DFT results

r²SCAN gives HfMn2 (space group R-3m) a states at the Fermi level per eV per atom of its element (Hf 5d) of 0.53 and a states at the Fermi level per eV per atom of its element (Mn 3d) of 0.52.

r²SCAN predicts that Ga₂Ni₃Ca (space group #191) has a colour CIELAB (L*) of 80, a colour CIELAB (a*) of 2, a colour CIELAB (b*) of 19 and a colour CIELAB (C*) of 20.